Calculated properties

r2SCAN, from the Fermi surface gives Nd₂Co₃Al₉ in Cmcm a mean plasma energy ħω_p of 2.61 eV.

r2SCAN predicts that Ba₂RhZn₃ in Fmmm has a plasma energy ħω_p of 3.55 eV, a Fermi velocity v_F (rms) of 4.08 ×10⁵ m/s, a ρλ of 18.2 ×10⁻¹⁶ Ω m², a minimum plasma frequency of 2.60 eV, an ω_p,max of 4.14 eV and a resistivity–mean free path product along the best axis of 14.2 ×10⁻¹⁶ Ω m².

PBEsol gives the point defect Zn_Al in TaRuCoAl in F4̄3m (sublattice concentration 1/8) a ΔE_sub of 0.8 eV.

r2SCAN gives Tm₃N₂S in P3̄m1 a volume of 16 Å³/atom.

r2SCAN gives Ti₃Zn₂Al in P4/mmm a room-temperature resistivity of 30 μΩ cm.

r2SCAN gives La₁₂Ge₆C in R3̄ a d_NN(La–C) of 2.60 angstrom and a d_NN(La–Ge) of 3.09 angstrom.

r2SCAN predicts that the neutral point defect V_Si (10-fold site) in Mo₃Si₄ in I4/mmm (35-atom supercell, Mo-rich conditions) has a defect formation energy of 2.0 eV.

r2SCAN+DMFT at 600 K with a fixed double counting, paramagnetic gives B2 FeCo in Pm3̄m (double counting: fixed, kelvin: 600) a DMFT bandgap E_g in the PM phase of 0.0 eV, a maximum persistent local moment μ_loc (one Cartesian component, paramagnetic DMFT) of 2.37 μ_B and a largest DMFT instantaneous on-site magnetic moment (z component) of 2.65 μ_B. Experimentally, FeCo (phase not stated) has a band gap of 0 eV (metallic, no gap).

r2SCAN+rVV10 predicts that RbK₃Cu₂As₂ in Pm has a magnitude of the Cu quadrupole coupling constant of 47.6 MHz and a position of the highest-frequency peak in the copper NQR spectrum of 23.8 MHz.

r2SCAN gives the (10-10) surface of CrRh5 in P-62m (8.0 Å film) a density of states N(E) averaged over approximately E_F ± 0.2 eV of 1.500 states/eV per atom.

HSE06 gives SrAlGeO3(BO3) in P-3 (temperature: 300) a BTE-calculated κ_latt in the direction of easiest heat flow at 300 K (DFT-HSE06) of 10.09 W/m·K, a HSE06-BTE average κ_lat at 300 K with no isotope scattering of 7.87 W/m·K, a HSE06-BTE ratio of four-phonon to total scattering for heat-conducting modes at T = 300 K of 5.5 %, a HSE06 BTE mean free path Λ_50 at 50% thermal conductivity accumulation at 300 K of 25.4 nm, a κ_L along a at 300 K (HSE06, BTE) of 10.09 W/m·K and a phononic thermal conductivity κ_ph parallel to the crystallographic b axis at 300 K from the BTE at the HSE06 level of 10.09 W/m·K.

r2SCAN+rVV10 predicts that amorphous Hf51Si38Al11 oxide (remark: a learned potential made the glass) has a harmonic phonon specific heat at 100 K of 0.146 kJ/(kg K), a harmonic phonon specific heat at 150 K of 0.221 kJ/(kg K), a harmonic phonon specific heat at 200 K of 0.282 kJ/(kg K), a harmonic phonon specific heat at 250 K of 0.330 kJ/(kg K), a harmonic phonon specific heat at 300 K of 0.368 kJ/(kg K) and a harmonic phonon specific heat at 400 K of 0.422 kJ/(kg K).

r2SCAN predicts that Fe₂Pd₅Pt₄ in P2/m has a N(E_F) with SOC of 0.91 per eV per atom.

r2SCAN+U predicts that MgMo2O4 in Fd-3m (temperature: 300) has a four-phonon scattering fraction for heat-carrying modes at 300 K from the Boltzmann transport equation with r2SCAN+U of 3.1 % and a MFP above which phonons contribute half of κ_L at 300 K from the Boltzmann transport equation with r²SCAN+U of 117.5 nm.

r2SCAN+rVV10 gives BiIn₄Te₃ in I4/mmm an occupation n_5p per In atom of 1.6, an occupation n_5s per Te atom of 1.7, a DOS-weighted average of E − E_F over occupied Te 5s states of -11.59 eV, an occupation n_5p per Te atom of 4.3 and a DOS-weighted average of E − E_F over occupied Te 5p states of -3.24 eV.

HISS gives InGaNAs in Pm a computed electronic band gap of 0.0 eV.